First-principles data

Within r2SCAN meta-GGA, the Sr-Pd-Bi compound SrPd₂Bi (Pmmn) is found to have a density of states within about 0.4 eV of the Fermi level of 0.466 states/eV per atom.

melt-quenched amorphous IZO (In:Zn = 70:30) was studied in r2SCAN with HSE06's shift (remark: a learned potential made the glass), where its refractive index at 633 nm equals 2.178.

Within r2SCAN+rVV10, As2Se (P-3m1) is found to have a states at the Fermi level per eV per atom of its element (As 4s) of 0.010, a states at the Fermi level per eV per atom of its element (As 4p) of 0.071 and a states at the Fermi level per eV per atom of its element (Se 4p) of 0.020.

Rb₂NpCl₄F₂ (C2/m) was studied in r2SCAN+U, where its electrons per atom (filled shells, Cl 3p) equals 5.5, its band centre from the valence band top (filled shells, Cl 3p) equals -1.66 eV, its electrons per atom (filled shells, F 2p) equals 5.5 and its band centre from the valence band top (filled shells, F 2p) equals -3.64 eV.

Within r2SCAN+rVV10 and r2SCAN, Cd₂TeS (P4̄m2) is found to have an electron Frohlich coupling of 0.379, an electron polaron binding of 11 meV, an electron polaron mass of 0.12 m_e, a hole Frohlich coupling of 0.830, a hole polaron binding of 24 meV and a hole polaron mass of 0.59 m_e.

Within r2SCAN+rVV10, a neutral vacancy on the Si sublattice (site 2 of 7) in Sn₄Ge₅Si₇ (P3m1) (48-atom cell, chemical potentials of the pure elements) (remark: doubtful) is found to have a formation energy of 1.09 eV.

Ca₃CdON₂ (P4/mmm) was studied in r2SCAN meta-GGA, where its electron density of states mass equals 1.7 m_e, its effective density of conduction states at 300 K equals 5.8e+19 per cm³, its distance to the next conduction band equals 2.87 eV, its hole mass equals 0.91 m_e, its hole density of states mass equals 1.6 m_e and its effective density of valence states at 300 K equals 5.2e+19 per cm³.

Within r2SCAN+U, MgZnNiMnTi4O12 (P1) is found to have a computed band gap of 2.46 eV.

Within r2SCAN meta-GGA, the Ti-V-Rh compound Ti₂V₂Rh (I4/mmm) is found to have a mean Bader charge (Ti) of 1.09 e, a mean Bader charge (V) of -0.26 e and a mean Bader charge (Rh) of -1.66 e.

GeS2 (P3121) was studied in r2SCAN meta-GGA, where its computed band gap equals 2.30 eV. Experimentally, GeS2 (phase not stated) has a band gap of 3.4 eV.

the La-Ru-Pt compound La₂Ru₃Pt (R3̄m) was studied in r2SCAN meta-GGA (remark: without LO-TO splitting), where its highest zone-center phonon frequency equals 223 cm-1.

Within r2SCAN meta-GGA, the Sc-Ti-Co compound ScTi₃Co₂ (Pmc2₁) is found to have a net magnetic moment of 0.00 μB/atom.

Within r2SCAN+rVV10, the (100) surface of CrWO₆ (chromium tungsten oxide) (P2₁/c) (remark: the crystal distorts in a learned potential) is found to have a surface semilocal ionisation energy of 8.89 eV and a surface semilocal electron affinity of 6.61 eV.

Within r2SCAN meta-GGA, Y3Ni7Al2 (R-3m) is found to have a mean Bader charge (Y) of 1.57 e, a mean Bader charge (Ni) of -1.09 e and a mean Bader charge (Al) of 1.46 e.

Ba₅GeBr₅ (C2/m) was studied in r2SCAN+rVV10, where its mean Bader charge (Ba) equals 1.31 e, its mean Bader charge (Ge) equals -2.19 e and its mean Bader charge (Br) equals -0.87 e.

The (110) surface of Ba-Ag compound Ba₃Ag₅ (Cmcm) (8.9 Å thin film) was studied in GAM, where its density of states within about 0.2 eV of the Fermi level equals 0.627 states/eV per atom.

La₂Pd₄AuAs₃ (lanthanum palladium gold arsenide) (P4̄m2) was studied in r2SCAN meta-GGA, where its colour CIELAB (L*) equals 72, its colour CIELAB (a*) equals -1, its colour CIELAB (b*) equals 0.00 and its colour CIELAB (C*) equals 1.

Ba₄Rh₃C₅ (barium rhodium carbide) (C2/m) was studied in r2SCAN meta-GGA, where its interband ε2 (0.5 eV) equals 26, its interband ε2 (0.75 eV) equals 18, its interband ε2 (1 eV) equals 8.4, its interband ε2 (1.25 eV) equals 8.4, its interband ε2 (1.5 eV) equals 7.3 and its interband ε2 (2 eV) equals 7.9.

melt-quenched amorphous indium tin tungsten oxide (Sn/(In+Sn+W) = 0.18, W/(In+Sn+W) = 0.12) was studied in r2SCAN with HSE06's shift (remark: a learned potential made the glass), where its computed Tauc gap equals 2.978 eV and its refractive index at 633 nm equals 2.146.

P4/mmm TiAl (001) on an Ia3̄ Sc₂O₃ (110) substrate was studied in r2SCAN+rVV10 (remark: this method failed a lab check: work of separation), where its work of separation equals 2.06 J/m².

Within r2SCAN + spin-orbit coupling, HgCdSe2 (Pmn21) (remark: The undoped crystal's own electrons and holes change the coefficient by 10 μV/K or more up to 10¹⁸ per cm³ at 300 K, up to 10¹⁹ at 600 K and up to 10²⁰ at 900 K, and the second set's often at heavier doping and lower temperature too. Those values, of which some even have their sign reversed, hang on the gap, and on giving electrons and holes the same relaxation time. r2SCAN usually makes a gap too narrow. HSE06 gives these bands a gap of 0.56 eV) is found to have a undoped conductivity over relaxation time (a, 300 K) of 0.12 ×10¹⁸ per Ω m s, a undoped conductivity over relaxation time (a, 600 K) of 0.72 ×10¹⁸ per Ω m s, a undoped conductivity over relaxation time (a, 900 K) of 1.7 ×10¹⁸ per Ω m s, a undoped conductivity over relaxation time (b, 300 K) of 0.10 ×10¹⁸ per Ω m s, a undoped conductivity over relaxation time (b, 600 K) of 0.64 ×10¹⁸ per Ω m s and a undoped conductivity over relaxation time (b, 900 K) of 1.5 ×10¹⁸ per Ω m s.

the Sc-Ru-Ni compound Sc₃Ru₂Ni (P4/mmm) was studied in r2SCAN meta-GGA, where its volume equals 16.1 Å³/atom.

Within r2SCAN meta-GGA, the Zr-Nb-Zn compound Zr₆NbZn₅ (Immm) is found to have a formation energy of -0.24 eV/atom.

A neutral vacancy on the O sublattice in K₃YSi₂O₇ (P6₃/mcm) was studied in r2SCAN meta-GGA, where its change of the net moment by a vacancy equals 0.00 μB.

Within r2SCAN meta-GGA, Ti2Co2Sn (R-3m) is found to have a mean interband ε2 from 800 to 2500 nm of 19.

the Sc-Hf-Nb-Co compound ScHf₂NbCo₈ (R3m) was studied in r2SCAN meta-GGA, where its elastic constant (C11) equals 292 GPa, its elastic constant (C12) equals 125 GPa, its elastic constant (C13) equals 112 GPa, its elastic constant (C33) equals 314 GPa, its elastic constant (C44) equals 73.9 GPa and its elastic constant (C14) equals -19.2 GPa.

Within r2SCAN meta-GGA, a Cd-on-Au substitution (8-fold site) in Y-Mn-Au compound Y₃MnAu₅ (R3̄) (1-in-20 replacement) is found to have a density of states within about 0.4 eV of the Fermi level of 0.560 states/eV per atom, a spin polarisation near the Fermi level of -3.90 %, a net spin moment of the cell of 16.58 μB and a largest spin moment on one atom of 4.313 μB.

A vacancy on the Ta sublattice in Ag₂Ta₄O₁₁ (silver tantalum oxide) (R3̄c) (at (0, 0, 0) on the 6b Wyckoff position) was studied in r2SCAN with HSE06 band edges, where its unpaired electrons (charge +3) equals 0.00, its unpaired electrons (charge +2) equals 1, its unpaired electrons (charge -1) equals 4, its unpaired electrons (charge -2) equals 3, its unpaired electrons (charge -4) equals 1 and its unpaired electrons (charge -5) equals 0.00.

Re on Hf's site in HfO2 (Pca21) was studied in r2SCAN with HSE06 band edges, where its unpaired electrons (charge -3) equals 0.00.

The (011) surface of CoPd₂CuGe₂ (cobalt palladium copper germanide) (Pmn2₁) (nonmagnetic calculation) was studied in r2SCAN meta-GGA, where its surface energy equals 1.36 J/m2.

Within r2SCAN shifted to the HSE06 gap, EuCN₂ (Pnma) is found to have a refractive index at long wavelengths of 2.07, an electronic permittivity of 4.28, a refractive index at 589 nm of 2.24, a birefringence at long wavelengths of 0.336, a birefringence at 589 nm of 0.340 and an onset of direct absorption at 1 per μm of 2.65 eV.

Within r2SCAN meta-GGA, the Ag-Au-Sn compound Ag₂Au₄Sn₃ (C2/m) is found to have an absorption of a small sphere in water (400 to 700 nm) of 17 μm²/μm³ and an absorption of a small sphere in water (700 to 1350 nm) of 3.5 μm²/μm³.